Calculated properties

Compound; Space group; Theory; Remark; Magnetic moment per atom [Bohr magnetons per atom]
Th2Te2BrCl3; Cm, monoclinic; r2SCAN+rVV10; -; 0.0
LaBeAl; P-6m2, hexagonal; PBE; -; 0.1
CsCu2NbS4; Ama2, orthorhombic; PBE; -; 0.0
NiCoO2; R-3m; r2SCAN+U; -; 0.2
AuInP2; C2221; r2SCAN+rVV10; -; 0.0
Ca4YO(BO3)3; Cm; r2SCAN; -; 0.0
Na5Mn6As6; Cmm2, orthorhombic; PBE; -; 0.0
vanadium disulfide; Ibam, orthorhombic; r2SCAN; the magnetic order is undecided; 0.0
hexagonal sodium bismuthide; P6_3/mmc, hexagonal; r2SCAN+rVV10; -; 0.0
chromium monoboride; Cmcm, orthorhombic; PBE; -; 0.0
CrMoI6; Fdd2, orthorhombic; PBE; -; 0.8
CaGeO2(OH)2; Fdd2; r2SCAN; -; 0.0
YHO; Pnma; r2SCAN+D4; -; 0.0
Th2C2Br; C2/m, monoclinic; PBE; -; 0.0
Zr3Cd; P4/mmm, tetragonal; r2SCAN+rVV10; -; 0.0
Rb2In3; I4/mmm, tetragonal; r2SCAN; -; 0.0